Calculated properties

| Formula | Symmetry | Theory | Remark | Result |
|---|---|---|---|---|
| NiPtRh2 | P3m1 | DFT-PBEsol | - | volume of the conventional unit cell (4 atoms) 53.23 Å³ |
| Sc3GeS2 | P-3m1 | DFT-PBEsol | - | volume of the conventional unit cell 108.8 Å³; number of formula units Z 1 |
| Ir2PdZn3 | P4/mmm | DFT-r2SCAN | - | volume of the conventional unit cell 81.82 Å³; number of atoms in the cell 6 |
| Ge3Si5 | P3m1 | GFN1-xTB (tight binding) | - | volume of the conventional unit cell 182.4 Å³; number of formula units Z 1 |
| LaAuN | P4/nmm | optPBE-vdW | - | volume of the conventional unit cell (6 atoms) 112.6 Å³ |
| Zn3P2F2 | P-3m1 | DFT-r2SCAN | - | volume of the conventional unit cell 113.3 Å³; number of formula units Z 1 |
| Zr2InAl | P4/mmm | DFT-r2SCAN | - | volume of the conventional unit cell 82.22 Å³; number of formula units Z 1 |
| Zn2AuPd2Sr | Cmmm | DFT-r2SCAN | - | volume of the conventional unit cell (24 atoms) 451.4 Å³ |
| AlGaPN | P-4m2 | mBEEF | - | volume of the conventional unit cell 120.4 Å³; number of formula units Z 2 |
| WFeBa2O6 | Fm-3m | DFT-r2SCAN | - | volume of the conventional unit cell (Z = 4) 530.0 Å³ |
| AgH4AsO4 | P2/m | SevenNet-l3i5+D3(BJ) (machine-learned potential) | doubtful: it relaxed to a cell whose proportions differ from the given one's by over 8% | volume of the conventional unit cell (Z = 1) 95.11 Å³ |
| BiSnIn2Au | P3m1 | DFT-r2SCAN | - | volume of the conventional unit cell (Z = 1) 137.0 Å³ |
| TiTlRbO3 | Cmcm | r²SCAN+rVV10 | - | volume of the conventional unit cell 449.0 Å³; number of atoms in the cell 24 |
| NbSnPb2O6 | P4/mmm | DFT-PBE | - | volume of the conventional unit cell 142.3 Å³; number of atoms in the cell 10 |
| CuHf2Sb3 | P-4m2 | DFT-r2SCAN | - | volume of the conventional unit cell 130.3 Å³; number of formula units Z 1; volume per atom 21.71 Å³ |
| Ni2LaSbO6 | P63/m | r²SCAN+rVV10 | - | volume of the conventional unit cell 264.4 Å³; number of formula units Z 2 |
| Sr2AlO4 | I4/mmm | DFT-PBEsol | - | volume of the conventional unit cell 177.0 Å³; number of atoms in the cell 14; volume per atom 12.64 Å³ |
| Ir3CoLa2B4C2 | C222 | DFT-PBEsol | - | volume of the conventional unit cell 300.5 Å³; number of atoms in the cell 24 |
| Cd6Pb2Se7S | Cm | MACE-MPA-0 (machine-learned potential) | - | volume of the conventional unit cell 808.3 Å³; number of formula units Z 2 |
| Al3InP2Sb2 | R3m | DFT-PBE | - | volume of the conventional unit cell (hexagonal axes) 640.6 Å³; number of atoms in the cell 24 |
| Sc3AsOS2 | C2/m | DFT-PBEsol | - | volume of the conventional unit cell 520.7 Å³; number of atoms in the cell 28 |
| Ti4MgCa3O12 | Pm | DFT-HSE06 | - | volume of the conventional unit cell 217.9 Å³; number of formula units Z 1 |
| strontium aluminate | Pnma | r²SCAN+D3(BJ) | - | volume of the conventional unit cell 281.4 Å³; number of atoms in the cell 28 |
| PdCoP | P4/nmm | DFT-r2SCAN | - | volume of the conventional unit cell 75.00 Å³; number of formula units Z 2; volume per atom 12.50 Å³ |
| RbLiS | P4/nmm | DFT-r2SCAN | - | volume of the conventional unit cell 141.4 Å³; number of atoms in the cell 6 |
| NiWTa | Ima2 | DFT-PBEsol | - | volume of the conventional unit cell 174.1 Å³; number of formula units Z 4 |
| RuSn2 | I4/mcm | DFT (LDA) | - | volume of the conventional unit cell 226.7 Å³; number of atoms in the cell 12; volume per atom 18.89 Å³ |
| Pt3IrGeSi3 | Pm | DFT-PBE | - | volume of the conventional unit cell 123.6 Å³; number of atoms in the cell 8 |
| BiPd2Rh2Mg3 | P4/nmm | DFT-r2SCAN | - | volume of the conventional unit cell 288.0 Å³; number of formula units Z 2 |
| Fe2K3S4 | P-1 | DFT-r2SCAN | - | volume of the conventional unit cell 494.6 Å³; number of formula units Z 2 |
| magnesium tantalate | Amm2 | MACE-MPA-0 (machine-learned potential) | - | volume of the conventional unit cell (Z = 2) 319.1 Å³ |
| CrW2O9 | P-3m1 | DFT-PBEsol | - | volume of the conventional unit cell (12 atoms) 156.1 Å³ |